At the r2SCAN+rVV10 level, ZnIn₂Te₄ (zinc indium telluride) (space group P2/m) shows a shear modulus of 15 GPa and a Young's modulus of 39 GPa.
According to r2SCAN, Zn2HfTiN4 (space group Pc) has an energy above competing phases of 29 meV/atom.
According to r2SCAN+rVV10, AgSeO₃ (space group C2/m) has a gap slope with pressure of -46.9 meV/GPa, a theoretical gap slope with log volume of 1.21 eV, a theoretical least direct gap slope with log volume of 0.51 eV, a log moment slope with log volume of -0.04 and a hydrostatic bulk modulus of 25.7 GPa.
According to r2SCAN with HSE06's shift, amorphous Ge11Te71Se18 (remark: a learned potential made the glass) has a refractive index at 1550 nm of 4.293.